Computed values

formula; space group; functional; Sommerfeld coefficient γ in r2SCAN [mJ/(mol K²)]
InPd2La2; P4/mbm; r²SCAN with the coupling to phonons; 13.29
OsLa3Si2; Pnma; r²SCAN with the coupling to phonons; 31.37
ScBC; P63/mmc; r²SCAN with the coupling to phonons; 0.96